DFT results

crystal & symmetry & system & method & volume [Å^3/atom] \\
\hline
tetragonal TiGeO$_4$ & I$\bar{4}$m2 & - & rigid-ion Morse (force field) & 10.8 \\
monoclinic HgAg$_2$GeS$_3$Te & Cm & +3% biaxial strain in the (001) plane & DFT-HSE06 & 25.8 \\